TiInCdF₆ (space group P1, triclinic) / r2SCAN+U / volume of the unit cell (9 atoms) 170.1 Å³
In₃ScO₆ (space group P6̄m2, hexagonal) / DFT (r2SCAN) / volume of the unit cell 132.1 Å³ / number of atoms in the cell 10
Mg5PdZn (space group P4/mmm) / HISS / volume of the unit cell 142.0 Å³ / number of formula units Z 1
Ti₃Sr₂BaO₉ (space group P4/mmm, tetragonal) / DFT (PBE) / volume of the unit cell (Z = 1) 188.1 Å³
Fe₃MnZr₄ (space group P4/mmm, tetragonal) / HISS / volume of the unit cell 127.0 Å³ / number of formula units Z 1 / volume per atom 15.88 Å³
W₄PI (space group P4mm, tetragonal) / optB88-vdW / volume of the unit cell 112.1 Å³ / number of atoms in the cell 6
CaCuO2 (space group Cmmm) / DFT (r2SCAN) / volume of the unit cell 192.2 Å³ / number of formula units Z 4 / volume per atom 12.01 Å³
TaRbOI₄ (space group C2, monoclinic) / DFT-LDA (remark: doubtful) / volume of the unit cell (Z = 2) 430.9 Å³ / volume per atom 30.78 Å³
Sn₄CuCo₃ (space group P3m1, trigonal) / rVV10 (remark: doubtful: it relaxed to a cell whose proportions differ from the given one's by over 8%) / volume of the unit cell 162.4 Å³ / number of atoms in the cell 8 / volume per atom 20.30 Å³
Sn₄PbS₂Te₃ (space group I4/mmm, tetragonal) / HSEsol / volume of the unit cell 577.0 Å³ / number of formula units Z 2 / volume per atom 28.85 Å³
MnAg₇ (space group P1̄, triclinic) / DFT (r2SCAN) / volume of the unit cell (8 atoms) 137.0 Å³ / volume per atom 17.12 Å³
Ru₂MgSr₆O₁₂ (space group C2/m, monoclinic) / DFT (r2SCAN) / volume of the unit cell 577.5 Å³ / number of atoms in the cell 42 / volume per atom 13.75 Å³
TaSnSe2 (space group P-6m2) / DFT (r2SCAN) / volume of the unit cell 94.38 Å³ / number of formula units Z 1 / volume per atom 23.60 Å³
Co₃Fe₃Ge₂ (space group Pmmm, orthorhombic) / DFT (r2SCAN) / volume of the unit cell (8 atoms) 92.88 Å³
MoV₂GaO₆ (space group R3, rhombohedral) / DFT (r2SCAN) / volume of the unit cell (hexagonal axes) 309.3 Å³ / number of atoms in the cell 30
geikielite (MgTiO3) (space group R-3) / PET-OMat-S (machine-learned potential) / volume of the unit cell (hexagonal axes) 316.5 Å³ / number of formula units Z 6 / volume per atom 10.55 Å³
TaNb2Mo5 (space group I4/mmm) / DFT (r2SCAN) / volume of the unit cell (Z = 2) 262.5 Å³
Cs3GaP2 (space group C2/c) / PET-OMat-S (machine-learned potential) / volume of the unit cell (24 atoms) 1133 Å³
W₂ZrC₂ (space group Immm, orthorhombic) / AM05 / volume of the unit cell 130.8 Å³ / number of formula units Z 2 / volume per atom 13.08 Å³
Zr₂Sc₃Na₃Se₁₀ (space group Cm, monoclinic) / r2SCAN+rVV10 / volume of the unit cell 914.4 Å³ / number of formula units Z 2
Ti7W5 (space group Cmmm) / EAM (force field) / volume of the unit cell 403.2 Å³ / number of formula units Z 2 / volume per atom 16.80 Å³
WMoC (space group P21212) / DFT (PBEsol) / volume of the unit cell 147.0 Å³ / number of formula units Z 4 / volume per atom 12.25 Å³
Cu₂GeTe₃ (space group Imm2, orthorhombic) / DFT (PBEsol) / volume of the unit cell 314.1 Å³ / number of formula units Z 2 / volume per atom 26.18 Å³
WMo2Si6 (space group C222) / DFT (r2SCAN) / volume of the unit cell 239.9 Å³ / number of formula units Z 2 / volume per atom 13.33 Å³
NaCl-type BaO / AM05 / volume of the unit cell (8 atoms) 167.6 Å³
Cu3AgO4 (space group Cmmm) / MACE-MPA-0 (machine-learned potential) / volume of the unit cell (16 atoms) 193.0 Å³
SiTe2Se2 (space group P1) / r2SCAN+rVV10 / volume of the unit cell (Z = 12) 1823 Å³
AuAgCs₂F₆ (space group P4/mmm, tetragonal) / r2SCAN+rVV10 / volume of the unit cell 176.0 Å³ / number of atoms in the cell 10
PdScP (space group Pnma, orthorhombic) / DFT (r2SCAN) / volume of the unit cell 189.3 Å³ / number of formula units Z 4 / volume per atom 15.77 Å³
CdW₆SiSe₆ (space group P6̄, hexagonal) / WC / volume of the unit cell 264.4 Å³ / number of formula units Z 1
ZnCaCs₂Br₆ (space group Fm3̄m, cubic) / PET-OMat-S (machine-learned potential) / volume of the unit cell 1379 Å³ / number of formula units Z 4 / volume per atom 34.48 Å³
Cr₄Na₃O₁₂ (space group C2, monoclinic) / r2SCAN+U / volume of the unit cell 547.6 Å³ / number of formula units Z 2